FeGa (Pm-3m), u: 9.0, double counting: fixed, bands: r2scan, kelvin: 600 by r²SCAN+DMFT at 600 K with U = 9 eV and a fixed double counting, paramagnetic → DMFT-calculated electronic gap of the paramagnet 0.0 eV, largest persistent on-site moment along one axis in the paramagnetic DMFT solution 0.70 Bohr magnetons, largest instantaneous local magnetic moment along one axis from DMFT 1.84 Bohr magnetons